When In₂SiTe₅ (space group P2₁, no. 4) is calculated with r²SCAN+rVV10, the volume of the conventional unit cell is 549.9 Å³ and the number of atoms in the cell is 16. When ZnSnSe₂ (space group P4̄m2, no. 115) is calculated with DFT (LDA), the volume of the conventional unit cell (4 atoms) is 110.9 Å³. When Be2VO3F3 (space group I212121) is calculated with DFT (r2SCAN), the volume of the conventional unit cell is 529.2 Å³ and the number of formula units Z is 4. When Hg₂PbTe₃ (space group P3̄m1, no. 164) is calculated with mBEEF, the volume of the conventional unit cell is 176.5 Å³, the number of formula units Z is 1 and the volume per atom is 29.42 Å³. We ran r²SCAN+rVV10 on Pb₂TeSe₆ (space group C2/m, no. 12) and found that its volume of the conventional unit cell is 499.6 Å³, its number of formula units Z is 2 and its volume per atom is 27.76 Å³. When rutile VO2 (space group P42/mnm) is calculated with CHGNet 0.3.0 (machine-learned potential) (remark: doubtful: it relaxed to a cell whose proportions differ from the given one's by over 8%), the volume of the conventional unit cell (6 atoms) is 61.84 Å³. We ran MACE-MPA-0 (machine-learned potential) on KTaO3 (space group Pm-3m) and found that its volume of the conventional unit cell is 65.47 Å³ and its number of atoms in the cell is 5. When OsGe₂ (space group C2/m, no. 12) is calculated with r²SCAN0, the volume of the conventional unit cell is 183.6 Å³ and the number of atoms in the cell is 12. When NaCl-type SnAs is calculated with DFT-PBEsol, the volume of the conventional unit cell (Z = 4) is 186.0 Å³. We ran DFT (r2SCAN) on Ti3Fe6In2Ga (space group Immm) (remark: doubtful) and found that its volume of the conventional unit cell is 349.0 Å³ and its number of formula units Z is 2. We ran DFT (r2SCAN) on Cd₇S₂Se₂Te₃ (space group R3m, no. 160) and found that its volume of the conventional unit cell (hexagonal axes, Z = 3) is 1280 Å³. We ran r²SCAN+D3(BJ) on La2AsSe (space group P4/mmm) and found that its volume of the conventional unit cell (Z = 1) is 114.5 Å³ and its volume per atom is 28.62 Å³. We ran DFT (r2SCAN) on LiSm2OsO6 (space group P21/c) and found that its volume of the conventional unit cell is 236.8 Å³ and its number of atoms in the cell is 20. We ran hybrid DFT (HSE06) on GaCu₃TiTa (space group Amm2, no. 38) and found that its volume of the conventional unit cell is 172.9 Å³, its number of atoms in the cell is 12 and its volume per atom is 14.41 Å³. We ran DFT (r2SCAN) on KNbF6 (space group P-31c) and found that its volume of the conventional unit cell (16 atoms) is 302.7 Å³ and its volume per atom is 18.92 Å³. We ran PBE+D3(BJ) on PtTe₂ (space group C2/m, no. 12) and found that its volume of the conventional unit cell is 144.6 Å³ and its number of formula units Z is 2. When Ga₄Ir₄LaCa (space group P4/mmm, no. 123) is calculated with DFT (r2SCAN), the volume of the conventional unit cell is 185.0 Å³ and the number of formula units Z is 1. When SnGeSe₂ (space group Cmc2₁, no. 36) is calculated with optB88-vdW, the volume of the conventional unit cell is 436.4 Å³ and the number of formula units Z is 4. We ran DFT-PBEsol on GaInY₂O₆ (space group P6̄m2, no. 187) and found that its volume of the conventional unit cell (10 atoms) is 131.8 Å³. We ran MACE-MPA-0 (machine-learned potential) on W₃V₅ (space group Cmmm, no. 65) and found that its volume of the conventional unit cell is 232.9 Å³ and its number of atoms in the cell is 16. When SrHgSbH (space group P-3m1) is calculated with DFT-PBEsol, the volume of the conventional unit cell (Z = 2) is 184.5 Å³ and the volume per atom is 23.06 Å³. When GaIn₄As₄N (space group I4/m, no. 87) is calculated with DFT-PBEsol, the volume of the conventional unit cell (20 atoms) is 398.8 Å³ and the volume per atom is 19.94 Å³. When chalcopyrite GaAgSe₂ is calculated with DFT-PBEsol, the volume of the conventional unit cell (Z = 4) is 389.5 Å³ and the volume per atom is 24.34 Å³. We ran PET-OMat-S (machine-learned potential) on Al₂InScN₄ (space group I4̄2m, no. 121) and found that its volume of the conventional unit cell is 205.4 Å³, its number of formula units Z is 2 and its volume per atom is 12.83 Å³.